{"formula": "Ag2ZnBr2Cl2", "sg": "Pmn21", "xc": "HSE", "computed minimum direct energy gap [eV]": 3.57, "computed fundamental gap including spin–orbit effects [eV]": 3.54}
{"formula": "In2WO6", "sg": "P42/mnm", "case": "holes", "xc": "HSE06 + SOC", "Seebeck coefficient α for a doping density of 1e+18/cm³ at 300 K [μV K⁻¹]": 579, "Seebeck coefficient α for a doping density of 1e+19/cm³ at 300 K [μV K⁻¹]": 382, "Seebeck coefficient α for a doping density of 1e+20/cm³ at 300 K [μV K⁻¹]": 194, "Seebeck coefficient α for a doping density of 1e+21/cm³ at 300 K [μV K⁻¹]": 61}
{"formula": "C5N4", "sg": "No. 161", "case": "under 2 GPa pressure", "xc": "PBEsol+D3(BJ)", "remark": "without LO-TO splitting", "highest-frequency Γ mode without LO–TO splitting [1/cm]": 2309}
{"formula": "Ba8IrPdAu2", "sg": "P2/m", "xc": "r²SCAN", "5p orbital population per Ba atom (occupied states)": 6.0, "occupied Ba 5p band centre relative to E_F [eV]": -14.31, "5d orbital population per Ir atom (occupied states)": 8.9, "occupied Ir 5d band centre relative to E_F [eV]": -1.90, "4d orbital population per Pd atom (occupied states)": 9.7, "occupied Pd 4d band centre relative to E_F [eV]": -2.86}
{"formula": "Pt2La3(21-31)", "sg": "No. 148", "xc": "r²SCAN", "surface formation energy [J/m^2]": 0.85}
{"formula": "Y3Ba7O2", "sg": "No. 65", "xc": "SevenNet-l3i5 (machine-learned potential)", "cell volume per atom [Å³/atom]": 41.1}
{"formula": "Be2Sn2AsP3", "sg": "C2", "xc": "r²SCAN", "hole effective mass at 15° from the c* axis [m0]": 0.19, "m*_h,b [m0]": 0.39, "hole effective mass m_h* at 15° from [100] [m0]": 0.98}
{"formula": "C12H12I2N2Zn", "sg": "No. 15", "xc": "r²SCAN+rVV10", "Zn NQCC (absolute value) [MHz]": 9.13, "highest Zn NQR frequency [MHz]": 2.60, "main component V_zz of the EFG tensor at I [×10²¹ V/m²]": 38.7, "(V_xx − V_yy)/V_zz at the I site": 0.13, "I NQCC (absolute value) [MHz]": 644, "highest I NQR frequency [MHz]": 193}
{"formula": "ZrP2O6F2", "sg": "No. 164", "case": "mobile electrons", "xc": "r²SCAN + SOC", "Seebeck coefficient α for a doping density of 1e+18/cm³ at 300 K [μV K⁻¹]": -574, "Seebeck coefficient α for a doping density of 1e+19/cm³ at 300 K [μV K⁻¹]": -377, "Seebeck coefficient α for a doping density of 1e+20/cm³ at 300 K [μV K⁻¹]": -190, "Seebeck coefficient α for a doping density of 1e+21/cm³ at 300 K [μV K⁻¹]": -42}
{"formula": "F-43m InAs(110) on I-42d ZnSnSb2(110)", "xc": "r²SCAN+rVV10 with dielectric-dependent hybrid r²SCAN band edges", "remark": "not checked against measurements", "valence band step from the substrate to the film [eV]": -0.61, "conduction band step from the substrate to the film [eV]": -0.64}
{"formula": "TbWO4Br", "sg": "P-1", "xc": "r²SCAN", "VB1–VB2 splitting [eV]": 0.57}
{"formula": "HgSb4Se7", "sg": "P-3m1", "xc": "r²SCAN+rVV10", "convex hull distance ΔE_hull [meV atom⁻¹]": 29, "E_coh per atom [eV per atom]": 2.82, "calculated density [g/cm³]": 6.48, "formation enthalpy with spin-orbit coupling [eV per atom]": -0.246}